Computed values

At the vdW-DF3-opt2 level, Ge3Cl8 [F-43c] shows a theoretical E_gap of 3.24 eV.
According to r²SCAN, TiIr2Al3 [Pmc21, orthorhombic] has a ρλ product along the least favorable axis of 177 ×10⁻¹⁶ Ω m².